| compound | space group | theory | result |
|---|---|---|---|
| AlGa2NSb2 | Imm2, no. 44 | LDA | unit-cell volume (12 atoms) 248.9 Å³ |
| Nd2LiRbS4 | Cmcm, no. 63 | r²SCAN+rVV10 | conventional cell volume 822.1 Å³; number of atoms in the cell 32; volume per atom 25.69 Å³ |
| LiC2Se2 | C2/m, no. 12 | LDA | unit cell volume 375.7 Å³; number of formula units Z 4 |
| CdTeO3 | R-3, no. 148 | r²SCAN+rVV10 | unit cell volume (hexagonal axes) 489.0 Å³; number of atoms in the cell 30 |
| Zn2Ti3O8 | P63mc | r²SCAN+rVV10 | unit cell volume 280.3 Å³; number of formula units Z 2 |
| Al2PtIr | P4/mmm, no. 123 | WC | unit cell volume 56.04 Å³; number of formula units Z 1 |
| HZn2PO5 | P-1, no. 2 | MACE-MPA-0 (machine-learned potential) | conventional cell volume 205.0 Å³; number of atoms in the cell 18 |
| KPdNiF5 | Imma | PBE+U | volume of the conventional unit cell 487.0 Å³; number of atoms in the cell 32 |
| FeMnWTi | F-43m, no. 216 | r²SCAN | unit-cell volume 210.2 Å³; number of formula units Z 4; volume per atom 13.14 Å³ |
| Pb2Cu2Cr2TeS5 | Pm | PBEsol | conventional cell volume 235.7 Å³; number of atoms in the cell 12 |
| Mg2AsI | R-3m | r²SCAN | unit cell volume (hexagonal axes, 12 atoms) 350.6 Å³ |
| CaSc5O3 | P-3m1 | r²SCAN | unit cell volume 293.9 Å³; number of atoms in the cell 18 |